According to r2SCAN, Li3Er3Sb4 (I-43d) (remark: 4f moments left out) has a net moment of 0.00 μB/formula unit.
According to r2SCAN, Ni4Pt3 (R3) has a total spin moment of 4.45 μB per formula unit.
At the r2SCAN level, Ta3Ni4Ir3Pt2 (C2/m) shows a total magnetic moment of 0.00 μB per formula unit.
At the r²SCAN+rVV10 level, PbY2I2 (R-3m) shows a magnetic moment per formula unit of 0.00 μB.
According to r2SCAN, CaTc2O8 (P-3m1) has a total spin moment of 0.00 μB/formula unit.
According to HSE06+D3, diarsenic trioxide (Pna21) has a net moment of 0.00 μB/formula unit.
At the r2SCAN level, BaPtP (P-6m2) shows a total magnetic moment of 0.00 μB per formula unit.
According to r2SCAN, Na2Zr2Sb2O (I4/mmm) has a magnetic moment of 0.00 μB per formula unit.